Formula	Symmetry	Theory	Remark	Result
Al1 As1 In2 P2	Imm2	PBEsol+D3	-	unit cell volume 287.6 Å³; number of atoms in the cell 12; volume per atom 23.97 Å³
Au4 Ge1 Zn1	Fddd	PET-OMat-S (machine-learned potential)	doubtful: it relaxed to a cell whose proportions differ from the given one's by over 8%	unit cell volume (Z = 8) 910.5 Å³
N1 Zn1	F-43m	PBEsol	-	unit cell volume 92.28 Å³; number of formula units Z 4
Ba3 Mg2 O14 Si4 Sr1	Cm	PBEsol	-	unit cell volume 714.4 Å³; number of formula units Z 2